Compound & Symmetry & Theory & Result \\
\hline
CsSc3(SeO3)2F6 & P-3m1 & r2SCAN & electrons per atom (filled shells, Cs 5p) 6.0; band centre from the valence band top (filled shells, Cs 5p) -5.53 eV; electrons per atom (filled shells, Sc 3d) 1.1; band centre from the valence band top (filled shells, Sc 3d) -3.73 eV; electrons per atom (filled shells, Se 4p) 2.1; band centre from the valence band top (filled shells, Se 4p) -4.37 eV \\
ScInN2 & R-3m & PBEsol & static dielectric constant 42 \\